DFT results

Formula; Space group; Functional; Result
AlAu₄ZnZr₂; P3̄m1; r2SCAN+rVV10; "unit-cell volume 145.7 Å³; number of formula units Z 1"
Ca₅Hf₁₀Li₂N₁₆; R3̄m; r2SCAN+rVV10; unit-cell volume (hexagonal axes, 99 atoms) 1192 Å³
AgAl₃Ga₃Sr; P4mm; r²SCAN; unit-cell volume (Z = 1) 162.6 Å³
AsC₃Sb₅; C2/m; r2SCAN+rVV10; "unit-cell volume 2454 Å³; number of atoms in the cell 108"
AgW₃; Pm3̄m; r²SCAN; "unit-cell volume 63.53 Å³; number of formula units Z 1"
N₈Ta₅V₃; Fmm2; MACE-MPA-0 (machine-learned potential); unit-cell volume (64 atoms) 652.1 Å³
B₃P₂Sb; P3m1; PET-OMAD-S (machine-learned potential); unit-cell volume (6 atoms) 81.18 Å³
NiSi; Pmmn; PET-OMat-S (machine-learned potential); "unit-cell volume 46.26 Å³; number of atoms in the cell 4; volume per atom 11.57 Å³"
thortveitite-type Lu₂O₇Si₂; -; r²SCAN; "unit-cell volume (22 atoms) 275.9 Å³; volume per atom 12.54 Å³"
C₂H₈N₄O₄Se; P1̄; r2SCAN+rVV10; "unit-cell volume 351.9 Å³; number of formula units Z 2"
rock salt OZn; -; rigid-ion Morse (force field); "unit-cell volume 72.43 Å³; number of atoms in the cell 8"
IrSi₂Ta₆; I4/mcm; PBE; "unit-cell volume 604.4 Å³; number of formula units Z 4"
Ru₂Sc₃Zn; P4/mmm; r2SCAN+D3(BJ); "unit-cell volume 100.6 Å³; number of formula units Z 1; volume per atom 16.76 Å³"
Ag₄BaY; F4̄3m; r²SCAN; unit-cell volume (24 atoms) 567.0 Å³
Au₂CoGa₂; P3m1; PBEsol; unit-cell volume (5 atoms) 81.15 Å³
YPtZn2Al; Imm2; r²SCAN; "unit-cell volume 181.6 Å³; number of formula units Z 2"